Calculated properties

crystal, space group, theory, remark, result
K5Au9, R3m, r2SCAN, -, magnetic moment 0.00 μB/formula unit
CuNiPdO4, Imma, r²SCANh, -, magnetic moment 0.00 μB/formula unit
CsK2MnSe4, I-42m, PBEsol, another spin order may be lower, magnetic moment 2.0 μB per formula unit
SrW4Ge, Pmm2, r2SCAN, -, net magnetic moment 0.00 μB/formula unit
Mg12LuMn4Al12, I-42m, PBE, -, net moment 0.00 μB/formula unit
Y2HTe2, P-6m2, r²SCAN+rVV10, -, magnetic moment 0.00 μB/formula unit
LiTi2Al3, Cmmm, r2SCAN, the magnetic order is undecided, net magnetic moment 0.00 μB/formula unit
CsNaPaBr6, P-31c, r²SCAN+rVV10, -, net moment 1.00 μB/formula unit
VTcCl6, P31c, r²SCAN+rVV10, -, total magnetic moment 0.00 μB per formula unit
MgPtSbO6, P-31c, r2SCAN, -, magnetic moment per formula unit 1.00 μB
HgTeSe2, P21/c, r²SCAN+rVV10, -, magnetic moment per formula unit 0.00 μB
thallium hexafluoroantimonate, R-3, r2SCAN, -, total magnetic moment per formula unit 0.00 μB
Li3P11, R3, r²SCAN+rVV10, -, total magnetic moment per formula unit 0.00 μB
TlAlSe2, I4/mcm, HSE06+D3, -, magnetic moment 0.00 μB/formula unit
nickel sulfate, Cmcm, LAK, in its own antiferromagnetic order, magnetic moment 0.00 μB per formula unit
Cu2Sc2Ge4O13, P21/m, r2SCAN, -, net moment 0.00 μB/formula unit